Computed values

According to r2SCAN, triclinic CsPbSe3 in P-1 has a cell volume V (10 atoms) of 387.0 Å³.

At the HSE06 level, cubic Mg2Si in Fm-3m shows a cell volume V (12 atoms) of 253.5 Å³ and a volume per atom of 21.13 Å³.

At the r2SCAN level, monoclinic K3TlPd3O8 in C2/m shows a cell volume V of 446.7 Å³ and a number of formula units Z of 2.

According to PET-OMat-S (machine-learned potential), orthorhombic NbP2 in Immm has a cell volume V (Z = 4) of 196.9 Å³ and a volume per atom of 16.41 Å³.

According to r²SCAN+D3(BJ)-ATM, rhombohedral Hg3MgSe4 in R3m has a cell volume V (hexagonal axes) of 680.4 Å³ and a number of formula units Z of 3.

At the PET-OMat-S (machine-learned potential) level, GaN shows a cell volume V of 47.02 Å³ and a number of atoms in the cell of 4.

According to PBEsol, rhombohedral Ir3Al4 in R-3m has a cell volume V (hexagonal axes) of 309.5 Å³ and a number of atoms in the cell of 21.

According to r2SCAN, monoclinic Y2ScCu3O6 in C2/m has a cell volume V of 345.7 Å³, a number of formula units Z of 2 and a volume per atom of 14.41 Å³.

At the PBE level, Mg2PI in P3m1 shows a cell volume V of 102.5 Å³ and a number of atoms in the cell of 4.

According to r²SCAN+U, ilmenite-type MgMnO3 has a cell volume V (hexagonal axes) of 290.1 Å³ and a number of formula units Z of 6.

According to PBEsol, tetragonal YInN2 in P4/mmm has a cell volume V (Z = 1) of 54.24 Å³ and a volume per atom of 13.56 Å³.

According to r²SCANh, Y3Ge6N11 in P4bm has a cell volume V of 534.4 Å³, a number of formula units Z of 2 and a volume per atom of 13.36 Å³.

At the r2SCAN level, tetragonal Zr3GeO8 in I-42m shows a cell volume V of 264.4 Å³ and a number of formula units Z of 2.

At the optB88-vdW level, trigonal Zn2Ga2S5 in P-3m1 shows a cell volume V of 178.1 Å³, a number of formula units Z of 1 and a volume per atom of 19.79 Å³.

At the r2SCAN level, trigonal TiNbAlC in P-3m1 shows a cell volume V (Z = 2) of 113.8 Å³.

At the r²SCAN+rVV10 level, monoclinic TcI3Cl in C2/m shows a cell volume V (Z = 4) of 648.0 Å³.

At the r2SCAN level, hexagonal ZrTiSn in P-62m shows a cell volume V (Z = 3) of 187.9 Å³.

At the PET-OMAD-S (machine-learned potential) level, cubic GaSbO4 in F-43m shows a cell volume V of 601.1 Å³ and a number of atoms in the cell of 24.

According to rev-vdW-DF2, orthorhombic ScBN2 in Amm2 has a cell volume V of 77.67 Å³, a number of atoms in the cell of 8 and a volume per atom of 9.708 Å³.

According to LDA, rhombohedral BiInSb2Te6 in R3m has a cell volume V (hexagonal axes, 30 atoms) of 926.5 Å³.

At the r2SCAN level, orthorhombic In8V7O28(NO4) in Cmm2 shows a cell volume V (96 atoms) of 1271 Å³.

At the PET-OMat-S (machine-learned potential) level, tetragonal MnCo4Ge6 in I-42m shows a cell volume V of 322.2 Å³ and a number of atoms in the cell of 22.

According to PBE, tetragonal ordered Ge0.25Si0.75O2 in P-4 has a cell volume V (12 atoms) of 188.0 Å³.

According to LDA, Pt has a cell volume V of 58.94 Å³, a number of atoms in the cell of 4 and a volume per atom of 14.74 Å³.

At the PBEsol level, tetragonal Ru2AuAl3 in P4/mmm shows a cell volume V (Z = 1) of 83.57 Å³.

At the PBEsol level, trigonal Ni2In3 in P-3m1 shows a cell volume V of 86.62 Å³ and a number of formula units Z of 1.

At the r²SCAN+rVV10 level, SbP8 in C2/m shows a cell volume V of 774.4 Å³ and a number of formula units Z of 4.

According to PET-OMAD-S (machine-learned potential), orthorhombic K4Cd2PbSn in Amm2 has a cell volume V of 591.0 Å³ and a number of atoms in the cell of 16.

According to r²SCAN+rVV10, Ra5SnSbI3 in Cm has a cell volume V (20 atoms) of 984.6 Å³.

At the r2SCAN level, tetragonal BaGd2P2 in I4/mmm shows a cell volume V (10 atoms) of 308.0 Å³.

According to r2SCAN, tetragonal La2Zn4AlSi3 in P-4m2 has a cell volume V of 188.6 Å³ and a number of atoms in the cell of 10.

According to r²SCAN+rVV10, rhombohedral BaSb2Te4 in R-3m has a cell volume V (hexagonal axes, 21 atoms) of 746.0 Å³.